DFT results

Co3Fe2Mn5 [P4/mmm], +2% biaxial strain in the (100) plane; MEAM (force field); E(ε) − E(0) 2.900 meV per atom; average in-plane stress (σxx + σyy)/2 (tensile > 0) 2.141 GPa
HfSiO4 [I41/amd], Hf vacancy; HSE06 (remark: the host may rearrange around v_Hf(+1)); ε(+1/0) − Ev 0.96 eV; donor ionization energy (+1/0) 6.28 eV
MgNbRh2 [I4/mmm]; r2SCAN; formation enthalpy -0.55 eV/atom
InIr2Y3 [P4/mmm]; r2SCAN; mean Y Bader volume 15.1 Å3; mean Ir Bader volume 27.5 Å3; mean In Bader volume 33.3 Å3
Al4N3P [P3m1], at 6 GPa; HSE06 (remark: without LO-TO splitting); highest optical phonon frequency at Γ 821 cm^-1
AuMnSb [F-43m]; r2SCAN; unscreened free-carrier plasma energy ħω_p 6.12 eV; energy of the lowest plasmon mode 13.56 eV; −ε′/ε″ (633 nm) 0.18; total solar absorptance of an opaque surface 37 %; light transmittance τv of a 10 nm layer 24 %; absorptive part ε2 of the interband dielectric function averaged from 800 to 2500 nm 22
Sr3AsClBr2 [P4/mmm]; r2SCAN; directional harmonic mean hole mass ⟨1/mh*⟩⁻¹ 0.422 m_0
bcc Cs(100)/orthorhombic YGe3(010) stack; r²SCAN+rVV10; work of separation per unit area 1.35 J/m2; shortest nearest-neighbor distance across the interface 3.47 Å; work function difference (Cs minus YGe3) -2.98 eV